At the HSE06+D3 level, RuH in Fm-3m shows a cell volume of 59.36 Å³ and a number of atoms in the cell of 8.

At the GGA-PBE level, In3GaTe4 in I422 shows a cell volume of 512.3 Å³, a number of formula units Z of 2 and a volume per atom of 32.02 Å³.

At the GGA-PBE level, HfZrNbN3 in I4mm shows a cell volume of 138.8 Å³ and a number of atoms in the cell of 12.

According to HSE06, Ba3SrSn2S8 in C2 has a cell volume of 837.1 Å³ and a number of formula units Z of 2.